First-principles data

compound  symmetry  functional  result
SrFeGa4  Pmma  r2SCAN meta-GGA  energy above the convex hull 155 meV atom⁻¹; cohesive energy E_c 3.23 eV atom⁻¹; density of states at the Fermi level 0.37 per eV per atom; Sommerfeld constant without mass enhancement 5.22 mJ/(mol K²); theoretical density 6.11 g/cm³
potassium zirconium fluoride (K₂ZrF₆)  #15  r2SCAN meta-GGA  heat capacity C_v at 50 K 44.1 J/(mol K); heat capacity C_v at 100 K 102.6 J/(mol K); heat capacity C_v at 200 K 168.3 J/(mol K); heat capacity C_v at 298 K 194.4 J/(mol K); heat capacity C_v at 600 K 216.0 J/(mol K); heat capacity C_v at 1000 K 221.4 J/(mol K)